Computed values

compound & space group & theory & result \\
\hline
Ti$_3$V$_2$N$_6$ & P2$_1$/m, No. 11 & DFT-r2SCAN & density 4.89 g/cm³; energy above competing phases 184 meV/atom; cohesive energy 6.13 eV/atom; states at Fermi level 0.33 per eV per atom \\
BaIrO$_5$ & P$\bar{1}$, No. 2 & DFT-r2SCAN & density 7.02 g/cm³; energy above competing phases 127 meV/atom; cohesive energy 4.63 eV/atom \\
NbVTe3 & P3m1 & r²SCAN+rVV10 & density 6.96 g/cm³; cohesive energy 4.34 eV/atom; states at Fermi level 0.263 per eV per atom \\
Ba$_4$Sn$_2$As$_5$ & P2/m, No. 10 & DFT-r2SCAN & density 5.499 g/cm³; mean distance to the nearest neighbour 2.908 Å; lattice constant a 8.490 Å; lattice constant b 4.697 Å; lattice constant c 8.799 Å; β of the conventional cell 91.94 ° \\